First-principles data

When epsilon-InSe (space group P6̄m2, #187) (+1% uniaxial deformation along [112̄0]) is calculated with r2SCAN+D3(BJ), the lowest ω_opt(Γ) (< 0 if imaginary) is 17.28 cm⁻¹.
We ran HISS on TlGa₄AlP₆ (space group P3m1, #156) and found that its lowest ω_opt(Γ) (< 0 if imaginary) is 39.38 cm⁻¹.
When zincblende ZnS (space group F4̄3m, #216) (-0.8% equibiaxial strain in (110)) is calculated with DFT-PBEsol, the lowest ω_opt(Γ) (< 0 if imaginary) is 282.6 cm⁻¹, the directionally averaged lattice thermal conductivity κL at 300 K is 44.23 W/(m·K) and the κl,avg (300 K, no isotope scattering) is 51.75 W/(m·K). In experiments on unstrained ZnS (zincblende, F-43m), the thermal conductivity is 26.4 W/(m K) (273 K, mineral).
When BaMg₂Sb₂O₈ (space group R3̄, #148) is calculated with PET-OMat-S+D3(BJ) (machine-learned potential), the lowest ω_opt(Γ) (< 0 if imaginary) is 53.51 cm⁻¹.